DFT results

1. tetragonal TiWGe<sub>2</sub>Si<sub>2</sub> (space group P4mm, tetragonal): DFT-PBEsol cell volume (6 atoms) 86.28 Å³